BiYRb2S4 (P2/m)
functional: r²SCAN+rVV10 shifted to the HSE06 gap
refractive index n for 589 nm light polarised almost normal to the a–b plane: 2.43
real part of the refractive index for E ∥ b at 589 nm: 2.67
principal refractive index at 589 nm (4° from a): 2.68

OsSb2 (Pnnm), on the r2SCAN structure
functional: G0W0 from HSE06
computed E_gap: 0.79 eV
lab value: band gap = 0.2 eV

ZrTeS2 (P21/m)
functional: r²SCAN+rVV10
monolayer electron affinity χ: 4.64 eV
geometric thickness of one layer (without vdW radii): 6.71 angstrom
centre-to-centre layer separation in the crystal: 9.62 angstrom
closest atomic contact between neighboring layers: 4.01 angstrom

Sn6TlAu12 (R-3)
functional: r²SCAN
1/α at 30.4 nm (TDDFT): 10.9 nm
1/α at 58.4 nm (TDDFT): 11.8 nm
R(30.4 nm) from TDDFT: 1.34 %
R(58.4 nm) from TDDFT: 4.4 %
attenuation length at λ = 30.4 nm normalized to its value at λ = 58.4 nm: 0.93

Cs3Gd2Cl9 (R-3c)
functional: r²SCAN+rVV10
maximum spin moment within an atomic sphere: 6.93 Bohr magnetons
altermagnetic stabilisation energy, min E_other − min EAM: 0.0 meV per magnetic atom

Pd3Ca (Pm-3m)
functional: r²SCAN
volume-normalized absorption cross section of a small nanosphere in water (400–700 nm): 18 μm²/μm³
volume-normalized absorption cross section of a small nanosphere in water (700–1350 nm): 5.2 μm²/μm³

BaAgAlF6 (P312)
functional: AM05
electron band mass: 0.62 m0

Mg2OS (Pmmn)
functional: r²SCAN
valence band edge slope dE_v/dT at room temperature with fixed lattice parameters: 0.28 meV/K
VBM ZPR (fixed lattice): 199 meV
electron–phonon renormalisation of the valence band maximum at room temperature with fixed lattice parameters: 236 meV

SnTe2 (R-3m)
functional: optB86b-vdW
mass per unit volume: 6.60 g/cc
E_hull (compound itself excluded from the hull): 97 meV per atom
density of states at the Fermi level: 0.79 per eV per atom

RhFeTa4 (P4/mcc)
functional: r²SCAN
ρλ along the worst axis: 20.5 ×10⁻¹⁶ Ω m²
degree of transport spin polarisation: 19 %

NiIrCoAl (Pmmm)
functional: WC
computed E_gap: 0.00 eV

Sr3YIrO6 (R-3c), at 600 K
functional: r²SCAN
lattice thermal conductivity along the a axis within a single 100 nm grain: 2.0 W/(m K)
lattice thermal conductivity along the b axis within a single 100 nm grain: 2.0 W/(m K)
intragrain lattice thermal conductivity along c for a grain size of 100 nm: 3.3 W/(m K)

K2AuBi (Cmcm), (110) surface, ending in K over Bi, from the bulk band edges
functional: r²SCAN+rVV10
surface ionization energy: 2.88 eV

OsK2Br6 (C2/m)
functional: HSE06
computed E_gap: 1.25 eV

monolayer MoS2 on W(110)
functional: r²SCAN+rVV10
remark: the sheet didn't stay whole
ideal work of separation (unrelaxed): 1.92 J m⁻²
vertical distance between the monolayer and the surface: 2.22 angstrom
contact work function: 4.90 eV
vacuum level change (sheet-covered minus bare surface): 0.0468 eV

LaY3V4O16 (C222)
functional: HSE06
computed Eg^SOC: 4.51 eV

Cu7Pt5 (Cm)
functional: r²SCAN
unit-cell edge length a: 11.29 angstrom
b-axis lattice constant: 3.760 angstrom
length of lattice vector c: 8.382 angstrom
mass per unit volume: 14.86 g/cc
average nearest-neighbour interatomic distance: 2.567 angstrom
angle between the a and c axes of the conventional cell: 116.8 degrees

LiO8(01-12) surface (R-3m), top layer 2 O, then 2 O and Li
functional: r²SCAN+rVV10
vacuum work function: 4.74 eV

Sn4AgIr3Ba2 (P-4m2)
functional: r²SCAN
hyperbolic bandwidth: 0.00 eV
interband ε2 averaged over 800–2500 nm: 37

Ca2YW2O12As(116) surface (I4_1/a), top layer O, then O, O and O
functional: r²SCAN
specific surface energy: 0.88 J m⁻²

Ni3CoFe2Mn2 (Fmmm)
functional: PET-OMat-S (machine-learned potential)
remark: doubtful: the cells may differ in a second way, such as a distortion that only some of them made, so their differences needn't come from the stated change
formation enthalpy: 0.00 eV per atom

Pt3HfSc2Ge3 (Amm2)
functional: r²SCAN
reflectivity (450 nm): 42 %
reflectivity (550 nm): 44 %
reflectivity (633 nm): 46 %
reflectivity (650 nm): 46 %

Y3RbF10(110) surface (Fm-3m), top layer F (out of 5 F), then 2 F, 2 Y, 4 F (out of 5 F) and Rb2Y2F6, from the bulk band edges
functional: HSE06
surface ionization energy: 8.99 eV

Al2In (P-3m1)
functional: WC
frequency of the lowest Γ-point optical mode (negative values denote imaginary frequencies): 40.63 cm-1

Al7Sr6O16F (I-42d), N substituting for O, Wyckoff position 16e at (0.04, 0.2, 0.73)
functional: r²SCAN with HSE06 band edges
ZPL position for hole capture by a center of charge -1: 2.75 eV
lattice relaxation energy for hole capture by the -1 charge state: 1.20 eV
average phonon energy for hole capture in charge state -1: 66 meV
lower limit on the Huang–Rhys factor for hole capture by a center of charge -1: 18.1
classical nonradiative hole-trapping barrier (defect charge -1 before capture): 0.50 eV
PL peak position for radiative hole capture by the -1 charge state: 1.55 eV

Sc4NiPt3Cu4Sn4 (P-43m), +1% biaxial strain in the (001) plane
functional: PBEsol
D(E) averaged from about 0.4 eV below to about 0.4 eV above EF: 0.362 states/eV per atom
average in-plane stress (tensile positive): 0.200 GPa

TiMoSSe3 (Pm), using the HfTiSSe3 cell parameters
functional: HSE06
largest atomic spin magnetic moment: 1.759 Bohr magnetons

Fe14Y2B (P4_2/mnm)
functional: r²SCAN+SOC
spin magnetization μ₀M: 1.69 T
lab value: saturation magnetisation = 1.41 T (300 K)

Y4Ti3SnO14 (R-3m)
functional: r²SCAN
mh (∥ ab): 1.5 m0
hole effective mass along the c axis: 3.7 m0

Cu3PSe4 (Pmn21), Nb substituting for Cu (site 1 of 2), 1 in 12
functional: r²SCAN
unit-cell edge length a: 7.771 angstrom
b-axis lattice constant: 6.636 angstrom
length of lattice vector c: 6.571 angstrom
⟨d⟩ from the doped site to its 4 NNs: 2.440 angstrom
relative change in volume per atom: 3.813 %

CuInTeS (Cc), electrons
functional: r²SCAN+SOC
remark: The undoped crystal's own electrons and holes change the coefficient by 10 μV/K or more up to 10¹⁸ per cm³ at 600 K and up to 10¹⁸ at 900 K, and the second set's often at heavier doping and lower temperature too. Those values hang on the gap, and on giving electrons and holes the same relaxation time. r2SCAN usually makes a gap too narrow. HSE06 gives these bands a gap of 1.00 eV
peak τ-scaled power factor σS²/τ at room temperature under the constraint abs(S) ≥ 100 μV K⁻¹: 1.1 ×10¹⁰ W/(m K² s)
peak τ-scaled power factor σS²/τ at 600 K under the constraint abs(S) ≥ 100 μV K⁻¹: 3.0 ×10¹⁰ W/(m K² s)

TaCr2Y4SbO14 (C2/m)
functional: r²SCAN+U
mass per unit volume: 6.18 g/cc
E_hull (compound itself excluded from the hull): 25 meV per atom